Simulation summary

GaPbF5 (P2_12_12_1, No. 19) by r²SCAN => total spin moment 0.00 μB per formula unit
HfMgN2 (R-3m, No. 166) by r²SCAN => total spin moment 0.00 μB per formula unit
MgPt3O6 (Cmmm) by r²SCAN => total spin moment 0.00 μB per formula unit
Ga2ZnS4 (Fd-3m, No. 227) by PBEsol => total spin moment 0.00 μB per formula unit
TlIn3P4S16 (P-4) by HSE06+D3 => total spin moment 0.00 μB per formula unit
Al2Cd2Te5 (P-3m1, No. 164) by r2SCAN+D4 => total spin moment 0.00 μB per formula unit
KSbF6 (Ia-3, No. 206) by r²SCAN => total spin moment 0.00 μB per formula unit
GaZn2NiSr (P4/mmm, No. 123) by r²SCAN => total spin moment 0.21 μB per formula unit
Ta2V2Cr7FeMo4 (I-42m) by r²SCAN (remark: doubtful; another spin order may be lower) => total spin moment 2.66 μB per formula unit
CSe2 (I-42d, No. 122) by HSE06 => total spin moment 0.00 μB per formula unit
FeTiLa2O6 (P4/mmm, No. 123) by PBEsol (remark: another spin order may be lower) => total spin moment 3.02 μB per formula unit
Ga2MgSiAs4 (P-42m, No. 111) by r2SCAN+rVV10 => total spin moment 0.00 μB per formula unit
Ga18Se17 (C2/m, No. 12) by r2SCAN+rVV10 => total spin moment 0.00 μB per formula unit
NiCoV2 (P4/mmm, No. 123) by PBEsol => total spin moment 0.00 μB per formula unit
La7C36O6 (P-31m, No. 162) by r2SCAN+rVV10 => total spin moment 0.00 μB per formula unit
Be6Mn3Nb4 (R-3m, No. 166) by r²SCAN => total spin moment 0.00 μB per formula unit